DFT results

With r2SCAN meta-GGA, we obtain for Cr1 Rh2 Se4 (C2/m) a maximum magnetic moment on an individual atom of 3.29 μB, a Js of 0.00 T, a modulus of the electron spin polarization P(EF) of 0.00 % and an energy by which FM order is favored over the best competing order of -20 meV per magnetic atom.